Crystal & Symmetry & Method & Result \\
\hline
CoNiZnAl & P4mm & r2SCAN with spin–orbit coupling & MAE density 0.17 MJ/m³; E$_{MAE}$ 0.049 meV per magnetic atom \\
NiPt$_5$Al$_2$ & Pbam & r2SCAN with spin–orbit coupling & MAE density 2.20 MJ/m³; E$_{MAE}$ 1.6 meV per magnetic atom; μ₀M_spin 0.14 T \\
Co$_{13}$Zn$_3$ & Amm2 & r2SCAN with spin–orbit coupling & MAE density 0.49 MJ/m³; magnetic hardness parameter κ 0.50; theoretical (BH)_max 490 kJ/m³; μ₀M_spin 1.57 T \\
V3Ir2Pt & Imma & r2SCAN with spin–orbit coupling & MAE density 1.21 MJ/m³; E$_{MAE}$ 0.21 meV per magnetic atom \\
Nb$_2$Cr$_2$C$_3$ & C2/m & r2SCAN with spin–orbit coupling & MAE density 0.26 MJ/m³; E$_{MAE}$ 0.064 meV per magnetic atom \\
HfFe2Si2 & Pbcm & r2SCAN with spin–orbit coupling & MAE density 0.58 MJ/m³; E$_{MAE}$ 0.12 meV per magnetic atom \\
Ni$_2$Rh$_6$Pt & C2/m & r2SCAN with spin–orbit coupling & MAE density 2.76 MJ/m³; E$_{MAE}$ 1.0 meV per magnetic atom; anisotropy field 17 T; magnetic hardness parameter κ 4.55; theoretical (BH)_max 33 kJ/m³; μ₀M_spin 0.41 T \\
VNi$_6$Ir & Amm2 & r2SCAN with spin–orbit coupling & MAE density 0.36 MJ/m³; E$_{MAE}$ 0.029 meV per magnetic atom; anisotropy field 2.3 T; magnetic hardness parameter κ 1.71; theoretical (BH)_max 31 kJ/m³; μ₀M_spin 0.39 T \\
Co2As & P-62m & r2SCAN with spin–orbit coupling & MAE density -0.51 MJ/m³; E$_{MAE}$ -0.092 meV per magnetic atom; μ₀M_spin 0.36 T \\
Ir2MnGa & P4/mmm & r2SCAN with spin–orbit coupling & MAE density 5.10 MJ/m³; E$_{MAE}$ 1.8 meV per magnetic atom \\
rubidium tetrachloroferrate(III) & Pnma, no. 62 & r2SCAN with spin–orbit coupling & MAE density 0.025 MJ/m³ \\
Cu$_4$FeSe$_4$ & I$\bar{4}$2m & r2SCAN with spin–orbit coupling & MAE density 0.15 MJ/m³; E$_{MAE}$ 0.17 meV per magnetic atom; anisotropy field 1.4 T; magnetic hardness parameter κ 1.63; theoretical (BH)_max 15 kJ/m³; μ₀M_spin 0.27 T \\
Ti$_3$Fe$_8$Al & R3m & r2SCAN with spin–orbit coupling & MAE density -0.063 MJ/m³; E$_{MAE}$ -0.0077 meV per magnetic atom; μ₀M_spin 1.06 T \\
Ba3MgRu2O9 & P-3m1 & r2SCAN with spin–orbit coupling & MAE density 0.15 MJ/m³; E$_{MAE}$ 0.090 meV per magnetic atom \\
Fe2Pd6Sb & Fmmm & r2SCAN with spin–orbit coupling & MAE density 0.50 MJ/m³; E$_{MAE}$ 0.21 meV per magnetic atom \\
La2CrAl3 & P63/mmc & r2SCAN with spin–orbit coupling & MAE density 0.27 MJ/m³; E$_{MAE}$ 0.23 meV per magnetic atom \\
Na3Ti2VSe6 & C2/m & r2SCAN with spin–orbit coupling & MAE density 0.021 MJ/m³; E$_{MAE}$ 0.011 meV per magnetic atom; μ₀M_spin 0.18 T \\
V$_2$RuPt & C2/m & r2SCAN with spin–orbit coupling & MAE density 0.086 MJ/m³; E$_{MAE}$ 0.015 meV per magnetic atom \\
Rb$_2$ClF$_6$ & I4/mmm & r2SCAN with spin–orbit coupling & MAE density 0.015 MJ/m³; E$_{MAE}$ 0.0050 meV per magnetic atom \\